Simulation summary

compound & symmetry & method & remark & net moment [μB per formula unit] \\
\hline
Ga$_9$Mn$_3$Y & No. 12 & r2SCAN & another spin order may be lower & 8.70 \\
AlB$_2$ (aluminum diboride) & No. 191 & PBEsol & - & 0.00 \\
V$_2$MgCu$_2$O$_8$ & No. 14 & r2SCAN & - & 0.00 \\
GeSi$_{19}$C$_{20}$ & No. 156 & r2SCAN+rVV10 & - & 0.00 \\
Ni$_4$Fe & No. 87 & r2SCAN & - & 5.82 \\
ilmenite-type cadmium metagermanate & - & PBE & - & 0.00 \\
SrMn2P2 & P-3m1 & PBEsol+U+SOC & other calculations of this phase find no net moment & 3.49 \\
PbLiP$_3$O$_9$ & No. 2 & r2SCAN+rVV10 & - & 0.00 \\
VU$_2$ & No. 191 & PBE & - & 0.00 \\
MgS$_2$O$_7$ (magnesium pyrosulfate) & No. 14 & r2SCAN & - & 0.00 \\
Na6ZnF12 & R-3 & r2SCAN & - & 4.00 \\
Ba$_3$AsI$_3$ & No. 198 & r2SCAN+rVV10 & - & 0.00 \\
KVSiO4 & P63 & PBE+U & another spin order may be lower & 2.00 \\
Co$_2$UGe$_2$ & No. 123 & LDA & another spin order may be lower & 1.25 \\
Zr$_6$ScN$_8$ & No. 225 & r2SCAN & - & 0.00 \\
Sn$_4$Cr$_3$PbO$_{12}$ & No. 204 & PBE+U & another spin order may be lower & 4.0 \\